When PdAgO2 (Pmmm) (+2% biaxial strain in the (001) plane, other dimensions held) is calculated with GGA-PBEsol, the DOS near EF (about ±0.2 eV) is 0.427 states/eV per atom, the average Fermi velocity is 3.294 10⁵ m/s, the energy relative to the unstrained structure is 8.746 meV per atom and the mean in-plane stress σ∥ (positive = tensile) is 4.975 GPa. We ran HSE06+D3(BJ) on 1T-TiTe2 (#164) (+1% uniaxial strain along [11-20], other dimensions held) and found that its DOS near EF (about ±0.2 eV) is 0.307 states/eV per atom, its average Fermi velocity is 5.432 10⁵ m/s, its energy relative to the unstrained structure is 0.679 meV per atom and its stress along the uniaxial loading direction (positive for tension) is 0.933 GPa.